First-principles data

PBEsol run on Ta2V2WFe (P4mm) (remark: without LO-TO splitting) finished: highest zone-center phonon = 303 cm⁻¹
BEEF-vdW run on 1T-zirconium ditelluride (P-3m1, #164) finished: density of states within about 0.4 eV of the Fermi level = 0.337 states/eV per atom
MACE-MPA-0 (machine-learned potential) run on orthorhombic RhCaO3 (Cmcm, #63) finished: formation energy = -1.84 eV per atom
r2SCAN run on rhombohedral Mo6ErSe8 (R-3, #148) finished: bulk modulus = 82 GPa